First-principles data

CrVO4-type InPO4 (112) surface by r2SCAN meta-GGA => surface ionization energy 8.2 eV
ε-Bi2O3 (space group Pccn), S on O's site, site 8e at 0.13 0.06 0.83 by HSE06 hybrid DFT => (3+/2+) thermodynamic transition level above the valence band edge 0.61 eV, (3+/2+) thermodynamic transition level below the conduction band edge 2.66 eV, (2+/0) thermodynamic transition level above the valence band edge 1.40 eV, (2+/0) thermodynamic transition level below the conduction band edge 1.88 eV, (0/2−) thermodynamic transition level above the valence band edge 3.27 eV, (0/2−) thermodynamic transition level below the conduction band edge 0.00 eV
KNaSe3 (space group Cmc21) by r2SCAN+rVV10 => E_hull 21 meV/atom, cohesive energy Ec 2.89 eV per atom, ρ 3.67 g/cm³
ScNb4C4N (space group P3m1) by r2SCAN meta-GGA => B0 285 GPa
B2 RhMn by HSE06 hybrid DFT => total magnetic moment per atom 2.5 μB per atom
Ge3Se2I2 (space group C2/m) by r2SCAN+rVV10 shifted to the HSE06 gap => computed offset of the absorption onset above the band gap 0.10 eV, E_onset (direct absorption, α = 10/μm) 1.62 eV, 589 nm absorption coefficient due to k-conserving transitions 29 per μm, ideal solar cell efficiency for a 0.5 μm thick absorber with direct absorption only 30.2 %
Y(SeO4)Cl (space group C2/m) by HSE06 hybrid DFT => computed band gap Eg 4.6 eV
Ca2Pt3AlSi4 (space group P-4m2) by r2SCAN meta-GGA => ratio of absorption cross-section to particle volume for a small sphere suspended in water at wavelengths of 400 to 700 nm 24 μm²/μm³, ratio of absorption cross-section to particle volume for a small sphere suspended in water at wavelengths of 700 to 1350 nm 6.6 μm²/μm³